DFT results

Sc2AsS (P4/mmm)
functional: r²SCAN
conventional cell volume: 76.52 Å³
number of atoms in the cell: 4

ZrCuAg2 (I4/mmm)
functional: r²SCAN
conventional cell volume: 137.0 Å³
number of atoms in the cell: 8

LaCoZnGa2 (I-4m2)
functional: HSE06
conventional cell volume: 194.6 Å³
number of atoms in the cell: 10

ScAgNiGa (P63mc)
functional: r²SCAN
conventional cell volume: 130.7 Å³
number of formula units Z: 2
volume per atom: 16.34 Å³

Na3La3S3Te2Se (Cm)
functional: GGA-PBEsol
conventional cell volume (24 atoms): 672.2 Å³
volume per atom: 28.01 Å³

FeCo5Al2 (I4/mmm)
functional: r²SCAN
conventional cell volume: 184.8 Å³
number of atoms in the cell: 16

In4Sb3Bi (Amm2)
functional: r²SCAN
conventional cell volume (16 atoms): 577.1 Å³
volume per atom: 36.07 Å³

Sc4S2SeTe3 (Imm2)
functional: r²SCAN
conventional cell volume: 490.6 Å³
number of formula units Z: 2
volume per atom: 24.53 Å³

beta-brass (CuZn)
functional: r²SCAN
conventional cell volume: 24.86 Å³
number of formula units Z: 1
volume per atom: 12.43 Å³

TlIBr3 (P-1)
functional: r2SCAN+rVV10
conventional cell volume: 336.9 Å³
number of atoms in the cell: 10
volume per atom: 33.69 Å³

Sb4Se4TeS (P2/m)
functional: r2SCAN+D3(BJ)
conventional cell volume: 275.1 Å³
number of formula units Z: 1

ordered Ga0.5Al0.5As0.5Sb0.5 (Pmc2_1)
functional: GGA-PBEsol
conventional cell volume (8 atoms): 206.2 Å³